According to DFT-HSE06, Li on Zn's site next to N on O's site in InGaZnO4 in P2/m (an ordered alloy) (remark: the host may rearrange around Li_Zn–N_O(+6); Li_Zn–N_O(+6) may not be converged; N_O(+5) may not be converged) has a binding energy (positive if they attract) (Fermi level at the valence band's top) of 1.23 eV. According to DFT-HSE06, Sr on Hf's site next to Sr on Hf's site in monoclinic HfO2 in P21/c (remark: the host may rearrange around Sr_Hf–Sr_Hf(-2); the host may rearrange around Sr_Hf(0)) has a binding energy (positive if they attract) (Sr_Hf(-2) + Sr_Hf(0) → Sr_Hf–Sr_Hf(-2)) of 1.25 eV. At the DFT-HSE06 level, a hydrogen interstitial adjacent to a substitutional selenium dopant in diamond cubic Si in #227 shows a binding energy (positive if they attract) (Fermi level at the valence band's top) of 0.53 eV, a binding energy (positive if they attract) (Fermi level at mid-gap) of 1.64 eV, a binding energy (positive if they attract) (Fermi level at the conduction band's bottom) of 1.31 eV and a binding energy (positive if they attract) (between neutral defects) of 1.82 eV. At the DFT-r2SCAN level, F on O's site next to N on O's site in cubic Y2O3 in Ia-3 shows a binding energy (positive if they attract) (F_O(+1) + N_O(+2) → F_O–N_O(+3)) of -0.48 eV, a binding energy (positive if they attract) (F_O(+1) + N_O(0) → F_O–N_O(+1)) of 0.08 eV, a binding energy (positive if they attract) (F_O(+1) + N_O(-1) → F_O–N_O(0)) of 0.39 eV and a binding energy (positive if they attract) (F_O(-1) + N_O(-1) → F_O–N_O(-2)) of -0.14 eV.